Calculated properties

Crystal  Symmetry  System  Theory  Calculated offset of the lowest direct gap above the band gap Eg in a free-standing single layer [eV]  Monolayer ionization potential [eV]  Vacuum level difference across the freestanding monolayer [eV]  Calculated bandgap difference ΔEg (isolated layer minus bulk crystal) [eV]  Total magnetic moment per area of an isolated single layer [μB per nm²]
HfNI  P21/m  orbitals: Hf I N  r2SCAN+D4  0.18  6.01  0.00  0.08  0
SrGe2Br6  R3  -  rev-vdW-DF2  0.10  6.33  1.42  0.90  0
Be(NH2)Br  P2221  -  r2SCAN+rVV10  0.00  6.97  0.00  0.52  0
Pb2PoBr2  R-3m  -  rev-vdW-DF2  0.00  6.39  0.00  0.10  0
AuSeBr  P21/c  -  r2SCAN+D4  0.00  7.22  0.00  0.08  0
LiBiPoI2  P63mc  -  optB86b-vdW  0.04  6.10  1.62  0.24  0
PbTeO3  P21/c  -  rev-vdW-DF2  0.13  5.22  0.00  0.49  0